compound & symmetry & case & method & result \\
\hline
SrCdH$_{2}$O$_{2}$F$_{2}$ & #6 & - & r2SCAN+D3(BJ)-ATM & lowest zone-centre optic mode frequency (negative when imaginary) 64.79 1/cm; average high-frequency dielectric constant 2.555; n$_{∞}$ (orientational average) 1.598 \\
TiNbGaAl & Pmmm & -2% biaxial strain in the (100) plane & HSE06 & lowest zone-centre optic mode frequency (negative when imaginary) 164.2 1/cm \\